At the r2SCAN with spin-orbit coupling, by independent particles and with the shift to HSE06's gap level, monoclinic silver dimolybdate (gap: HSE06, wavelength: 589, thickness: 500) shows a polarization-dependent absorption edge shift including spin-orbit effects of 0.04 eV, an α at 589 nm with spin–orbit interaction of 0.00 per μm, an upper limit of solar power conversion efficiency (PCE) for a 500 nm film with SOC included of 2.8 %, an independent-particle electronic dielectric constant ε_∞ with SOC of 5.52 and an Abbe number including spin–orbit coupling of 11.6.